Q: What does r²SCAN give for intermetallic ScCoRu (space group Imma, orthorhombic)?
A: The V/N is 15.1 Å³ per atom.

Task: estimate the r²SCAN and r²SCAN+rVV10 result for thulium oxide iodide (space group P4/nmm, tetragonal).
Answer: high-frequency dielectric constant 4.50, ε_ion 7.65, refractive index (RI) 2.12, n_max − n_min 0.182, reflectance R (hν < E_g) 0.129 and α_el 8.73 Å³ per formula unit

Q: What does r²SCAN with HSE06 band edges give for Cl incorporated on the S sublattice in calcium thiocyanate (space group C2/c, monoclinic) (host decomposition products as atomic reservoirs)?
A: The formation energy (E_F = E_g/2) is 1.82 eV.

Q: What does r²SCAN give for ScCoRh2B (space group P4/mmm)?
A: The unscreened free-carrier plasma energy ħω_p is 2.66 eV, the minimum unscreened plasma energy over polarizations is 2.38 eV, the first (lowest) plasmon energy is 14.72 eV, the solar absorptance of an opaque sample is 46 %, the VLT (10 nm film) is 14 % and the hyperbolic window width is 0.00 eV.

Task: estimate the r²SCAN on a learned potential's paths result for Ca vacancy diffusion in CNAS (NbAl3Ca3Si2O14) (ion charge: 2, path: the easiest that leads in all three directions).
Answer: E_m (3D) 2.50 eV

Q: What does DFT-LDA give for intermetallic BaIrRhCu (space group R3m, rhombohedral)?
A: The density of states within about 0.2 eV of the Fermi energy is 1.191 states/eV per atom, the mean Fermi velocity ⟨v_F⟩ is 2.070 10⁵ m/s and the largest local spin magnetic moment μ_spin is 0.001 Bohr magnetons.

Task: estimate the r²SCAN+rVV10 result for P-3m1 BaMg2Bi2(10-11) on Pnma SnSe(100).
Answer: work of separation 0.550 J m-2, shortest interatomic distance across the interface 2.69 angstrom and potential step due to the interface dipole -0.282 eV

Q: What does r²SCAN+rVV10 give for a film of Pt(110) (Fm-3m) on Cu3TaTe4(110) (P-43m)?
A: The shortest interatomic distance across the interface is 2.48 angstrom and the potential step due to the interface dipole is 0.31 eV.

Q: What does r²SCAN give for the (301) intermetallic Co4Pt5 surface (space group I4/mmm, tetragonal) (remark: on (301))?
A: The dissociative adsorption barrier of gas-phase H2O (r2SCAN) is 0.00 eV.

Task: estimate the r²SCAN result for Sc6Rh7Al16 (space group Fm-3m).
Answer: phonon free energy at 50 K 42 meV atom⁻¹, phonon free energy at 100 K 40 meV atom⁻¹, phonon free energy at 200 K 27 meV atom⁻¹, phonon free energy at 298 K 5 meV atom⁻¹, phonon free energy at 600 K -106 meV atom⁻¹ and phonon free energy at 1000 K -311 meV atom⁻¹

Task: estimate the r²SCAN+U result for rubidium iron molybdate (space group P-3m1, trigonal).
Answer: bandgap pressure coefficient α_P 20.5 meV/GPa, calculated V(dE_g/dV) -0.58 eV, calculated slope of the minimum direct gap vs. ln(V/V_0) -0.47 eV, log-log slope of magnetic moment versus volume 0.01 and incompressibility K 28.1 GPa

Task: estimate the r²SCAN result for the (30-2) facet of Pr2Dy3Si4 (praseodymium dysprosium silicide) (space group P2_1/c, monoclinic).
Answer: surface energy per unit area 1.22 J m-2